HSE06 run on Bi2ZnCrO6 (P1) finished: maximum absolute local magnetic moment on Cr (atomic-sphere integration) = 1.64 μ_B
HSE06 run on CuZnSnO4 (Imma) finished: maximum absolute local magnetic moment on Cu (atomic-sphere integration) = 0.75 μ_B, maximum absolute local magnetic moment on O (atomic-sphere integration) = 0.12 μ_B
HSE06 run on Na6FeBr6Cl2 (Fm-3m) finished: maximum absolute local magnetic moment on Fe (atomic-sphere integration) = 3.67 μ_B
HSE06 run on CrTiNbO6 (P4_2nm) finished: maximum absolute local magnetic moment on Cr (atomic-sphere integration) = 2.45 μ_B
HSE06 run on SrMn6O11 (Cmc2_1) finished: maximum absolute local magnetic moment on Mn (atomic-sphere integration) = 3.71 μ_B, maximum absolute local magnetic moment on O (atomic-sphere integration) = 0.14 μ_B
HSE06 run on V(CO3)2 (P2_1/c) finished: maximum absolute local magnetic moment on V (atomic-sphere integration) = 0.81 μ_B
HSE06 run on CaV3O6 (P4_2/nmc) finished: maximum absolute local magnetic moment on V (atomic-sphere integration) = 1.58 μ_B
HSE06 run on Rb3KHg2F9 (P-3m1) finished: maximum absolute local magnetic moment on Hg (atomic-sphere integration) = 0.17 μ_B, maximum absolute local magnetic moment on F (atomic-sphere integration) = 0.12 μ_B